Calculated properties

At the r2SCAN, for the best-conducting or the mean polarisation level, SrInGa (#62) shows an energy of the lowest plasmon for the best-conducting or the mean polarisation of 11.62 eV.

At the r2SCAN, for the best-conducting or the mean polarisation level, TaSeS (#194) (remark: above a zero of ε1 at 1.91 eV that is too damped to count) shows an energy of the lowest plasmon for the best-conducting or the mean polarisation of 21.72 eV.

At the PBE, for the best-conducting or the mean polarisation level, TlPd2Te2 (#139) (wavelength: 633, thickness: 10) shows an energy of the lowest plasmon for the best-conducting or the mean polarisation of 1.57 eV.

At the r2SCAN, for the best-conducting or the mean polarisation level, CaMgTl (#189) (remark: above a zero of ε1 at 1.39 eV that is too damped to count) shows an energy of the lowest plasmon for the best-conducting or the mean polarisation of 10.48 eV.

At the r2SCAN, for the best-conducting or the mean polarisation level, PdAuAl4 (#141) shows an energy of the lowest plasmon for the best-conducting or the mean polarisation of 2.54 eV.

At the r2SCAN, for the best-conducting or the mean polarisation level, CaAlSi (P63/mmc) (remark: above a zero of ε1 at 0.94 eV that is too damped to count) shows an energy of the lowest plasmon for the best-conducting or the mean polarisation of 1.52 eV.

At the r2SCAN+rVV10, for the best-conducting or the mean polarisation level, Ca2InN (#63) shows an energy of the lowest plasmon for the best-conducting or the mean polarisation of 11.19 eV.

According to PBEsol, for the best-conducting or the mean polarisation, Hf4CN3 (R-3m) (wavelength: 800, thickness: 10) (remark: above a zero of ε1 at 2.79 eV that is too damped to count) has an energy of the lowest plasmon for the best-conducting or the mean polarisation of 18.71 eV.